With PBEsol+DMFT, we obtain for TiTaFeNi (space group F-43m) a Sommerfeld coefficient γ of 14.316 mJ/(mol K²).
With PBEsol+DMFT, we obtain for Co<sub>2</sub>IrPtAl<sub>12</sub> (space group Pm) a Sommerfeld coefficient γ of 39.02 mJ/(mol K²).
With PBEsol+DMFT, we obtain for Ti4Ta4SeS3 (space group I4mm) a Sommerfeld coefficient γ of 16.90 mJ/(mol K²).
Calculations on the (110) surface of VMnCoSi (space group F-43m) (5.9 Å film) with PBEsol+DMFT yield a Sommerfeld coefficient γ of 12.720 mJ/(mol K²).
With PBEsol+DMFT, we obtain for Mn2B (space group Fddd) a Sommerfeld coefficient γ of 7.914 mJ/(mol K²). Measurements on Mn2B (phase not stated) find a Sommerfeld coefficient of 13.761 mJ/(mol K²).
With PBEsol+DMFT, we obtain for Ta<sub>3</sub>Mn<sub>8</sub>Zn (space group P3m1) a Sommerfeld coefficient γ of 39.31 mJ/(mol K²).
Calculations on Ru<sub>2</sub>PtGa<sub>3</sub> (space group P4/mmm) with PBEsol+DMFT yield a Sommerfeld coefficient γ of 5.826 mJ/(mol K²).
Calculations on RuRhP (space group F-43m) with PBEsol+DMFT yield a Sommerfeld coefficient γ of 8.109 mJ/(mol K²).